We ran DFT (r2SCAN) on the 99Ru Mössbauer spectrum of V₂Fe₃Ru₃ (R3m) and found that its average isomer shift relative to Ru metal is -0.02 mm/s.